First-principles data

Ti5VO10 in Amm2 / GGA-PBE (remark: another spin order may be lower) / magnetic moment 5.0 μB per formula unit
Ta5VRhSb in Pmm2 / rev-vdW-DF2 (remark: another spin order may be lower) / magnetic moment per formula unit 0.54 μB
LiCu₂O₄ in Fd3̄m / r2SCAN meta-GGA / net magnetic moment 3.00 μB/formula unit
La4Te2Cl3 in P-3m1 / r²SCAN+rVV10 / net moment per formula unit 0.00 μB